{"formula": "GeTaF7", "sg": "No. 4", "xc": "r²SCAN and r²SCAN+rVV10", "remark": "signs depend on the cell's orientation", "electro-optic coefficient r22 [pm/V]": 8.06, "electro-optic coefficient r32 [pm/V]": -3.86, "electro-optic coefficient r12 [pm/V]": -1.94, "electro-optic coefficient r63 [pm/V]": -1.24, "electro-optic coefficient r61 [pm/V]": -1.23, "electro-optic coefficient r52 [pm/V]": -1.00}